{"compound": "yttrium niobium nitride (YNbN2)", "space_group": "P6_3/mmc, No. 194", "method": "r2SCAN", "Pugh ratio (K/G)": 1.48, "longitudinal elastic wave velocity (vl) [km/s]": 8.10, "S-wave velocity VS [km/s]": 4.83, "mean sound speed [km/s]": 5.35, "TD [K]": 692, "minimum phonon thermal conductivity [W/(m·K)]": 1.9}
{"compound": "thiospinel CoRh2S4", "space_group": "Fd-3m", "system": "(100) surface, ending in 2 S over 2 Rh and, on the other side, ending in Co over 2 S", "method": "r2SCAN", "γ_avg [J m-2]": 0.98, "isotropic part of the mean tensile surface stress [N/m]": -0.6}
{"compound": "indium plutonium chloride (In2PuCl6)", "space_group": "P2_1/c, No. 14", "method": "r2SCAN+U", "opposite-spin valence band edge below the VBM [eV]": 0.02, "conduction band edge splitting ΔEc between spin channels [eV]": 1.13}
{"compound": "Fe4Ga intermetallic", "space_group": "I4/m, No. 87", "method": "RPA@PBEsol", "remark": "doubtful: it includes the strain energy of another functional's geometry", "E_f [eV per atom]": -0.07}
{"compound": "yttrium gold germanide (Y4Au3Ge)", "space_group": "Pmm2, No. 25", "method": "r2SCAN", "maximum ρλ over the transport axes [×10⁻¹⁶ Ω m²]": 119}
{"compound": "Y3HfBi5 intermetallic", "space_group": "P6_3/mcm, No. 193", "method": "r2SCAN+rVV10", "R at λ = 450 nm [%]": 53, "R at λ = 550 nm [%]": 58, "R at λ = 633 nm [%]": 53, "R at λ = 650 nm [%]": 52}
{"compound": "skutterudite iridium triarsenide", "system": "(310) facet, terminated by half a plane of Ir, with As beneath, from the bulk band edges", "method": "HSE06", "conduction band minimum below the vacuum level [eV]": 3.52}
{"compound": "cesium silver plutonium bromide (CsAgPuBr5)", "space_group": "C2/c, No. 15", "method": "r2SCAN+rVV10", "energy separation to the next valence band of the same spin [eV]": 0.00, "energy distance to the opposite-spin VBM [eV]": 0.99}
{"compound": "thallium cadmium fluoride (Tl3Cd2F7)", "space_group": "I4/mmm, No. 139", "method": "r2SCAN", "Cd-site Vzz [×10²¹ V/m²]": -0.95, "EFG asymmetry (Cd)": 0.00}
{"compound": "sodium copper titanium sulfide (NaCuTiS3)", "space_group": "Pnma, No. 62", "method": "HSE06+SOC", "a-axis electrical conductivity per relaxation time σ/τ of the undoped material at 600 K [×10¹⁸ per Ω m s]": 7.1e-05, "intrinsic σ/τ along b at 600 K [×10¹⁸ per Ω m s]": 0.0029, "intrinsic σ/τ along b at 900 K [×10¹⁸ per Ω m s]": 0.097, "intrinsic c-axis conductivity per unit relaxation time (σc/τ) at T = 600 K [×10¹⁸ per Ω m s]": 0.00054, "intrinsic c-axis conductivity per unit relaxation time (σc/τ) at T = 900 K [×10¹⁸ per Ω m s]": 0.018}
{"compound": "Ir2NiCuAl6 intermetallic", "space_group": "Amm2, No. 38", "system": "at 10 GPa", "method": "PBEsol", "electronic density of states near the Fermi level (within about 0.2 eV) [states/eV per atom]": 0.320}
{"compound": "Sr2TmReO6", "space_group": "Fm-3m", "system": "(331) surface, ending in 2 O (out of SrO3) over Tm, SrO (out of SrO3) and Re", "method": "r2SCAN", "workfunction [eV]": 3.14}
{"compound": "RbInCr2O8", "space_group": "C2/m", "method": "r2SCAN", "unsigned quadrupole coupling constant (QCC) of In [MHz]": 21.5, "In NQR frequency ν_NQR (highest line) [MHz]": 3.40, "Cr-site Vzz [×10²¹ V/m²]": 1.01, "EFG asymmetry (Cr)": 0.64, "unsigned quadrupole coupling constant (QCC) of Cr [MHz]": 3.65, "Cr NQR frequency ν_NQR (highest line) [MHz]": 1.95}
{"compound": "TiIrIn intermetallic", "space_group": "C2/m, No. 12", "method": "r2SCAN", "remark": "elastically unstable", "elastic tensor component C46 [GPa]": 1.6}
{"compound": "ordered ScAl0.5In1.5Se3", "space_group": "Cm, No. 8", "method": "r2SCAN", "remark": "doubtful: the cells may differ in a second way, such as a distortion that only some of them made, so their differences needn't come from the stated change", "V/N [Å³ per atom]": 26.4}
{"compound": "In4Se3S2", "space_group": "C2/m, No. 12", "method": "PET-OMat-S (machine-learned potential)", "E_f [eV per atom]": -0.48}
{"compound": "IrSi on Si(001), with segregated Cl", "method": "r2SCAN with HSE06 band edges", "remark": "this method failed its lab check", "Schottky barrier to the conduction band [eV]": 0.40, "Schottky barrier to the valence band [eV]": 0.72}
{"compound": "zirconium cobalt nickel silicide (ZrCoNiSi2)", "space_group": "I-4m2, No. 119", "method": "r2SCAN+SOC", "Co orbital moment for magnetization along the c axis [Bohr magnetons]": 0.036, "orbital moment of Ni for a-axis magnetisation [Bohr magnetons]": 0.005}
{"compound": "TlKSiTe2S", "space_group": "C2/m, No. 12", "method": "r2SCAN+rVV10", "energy offset between the first and second valence bands [eV]": 0.04}
{"compound": "ScGa5N6", "space_group": "P3m1", "method": "PBEsol", "V/N [Å³ per atom]": 11.8}
{"compound": "PuO2(IO3)2", "space_group": "P21/c", "method": "r2SCAN+rVV10", "absolute local spin moment on Pu including SOC [Bohr magnetons]": 1.55, "net μ_spin (SOC) [μB per formula unit]": 1.90}
{"compound": "Ga2InAsSb2", "space_group": "Imm2", "method": "PET-MAD-S 1.6 (machine-learned potential)", "V/N [Å³ per atom]": 28.7}
{"compound": "Ca2Pt intermetallic", "space_group": "Fm-3m, No. 225", "method": "r2SCAN", "bulk modulus B [GPa]": 47}
{"compound": "SrAg2V4O12", "space_group": "P4/nbm", "system": "neutral V vacancy, V-rich", "method": "r2SCAN", "E_f [eV]": 11.12}